{"compound": "S4Sc3Zr2", "space_group": "P-3m1", "method": "PBEsol with the coupling to phonons", "Sommerfeld coefficient [mJ/(mol K²)]": 17.13}
{"compound": "CuSb2Yb", "space_group": "P4/nmm", "method": "PBEsol with the coupling to phonons", "Sommerfeld coefficient [mJ/(mol K²)]": 6.92}
{"compound": "Mg2Cu3Zn", "space_group": "R-3m", "method": "PBEsol with the coupling to phonons", "Sommerfeld coefficient [mJ/(mol K²)]": 6.41}
{"compound": "RhSi2Y", "space_group": "Cmcm", "method": "PBEsol with the coupling to phonons", "Sommerfeld coefficient [mJ/(mol K²)]": 7.01}
{"compound": "B3C3Na2", "space_group": "P-62m", "method": "PBEsol with the coupling to phonons", "Sommerfeld coefficient [mJ/(mol K²)]": 8.97}
{"compound": "AlBrLa", "space_group": "P-3m1", "method": "PBEsol with the coupling to phonons", "Sommerfeld coefficient [mJ/(mol K²)]": 4.21}
{"compound": "PdSiSr", "space_group": "P213", "method": "PBEsol with the coupling to phonons", "Sommerfeld coefficient [mJ/(mol K²)]": 1.72}
{"compound": "BeSc2Zn", "space_group": "Fm-3m", "method": "PBEsol with the coupling to phonons", "Sommerfeld coefficient [mJ/(mol K²)]": 11.73}